FeIr4 (R-3m) by GGA-PBEsol => unit-cell volume (hexagonal axes, Z = 3) 203.3 Å³, volume per atom 13.55 Å³
Al2TeSe (Ima2) by PET-MAD-S 1.6 (machine-learned potential) (remark: doubtful: it relaxed to a cell whose proportions differ from the given one's by over 8%) => unit-cell volume 429.7 Å³, number of atoms in the cell 16, volume per atom 26.86 Å³
LiSbO3 (lithium metaantimonate) (R-3) by r2SCAN meta-GGA => unit-cell volume (hexagonal axes, Z = 6) 340.2 Å³, volume per atom 11.34 Å³
Na4In2H (Cmmm) by r2SCAN meta-GGA => unit-cell volume 334.7 Å³, number of atoms in the cell 14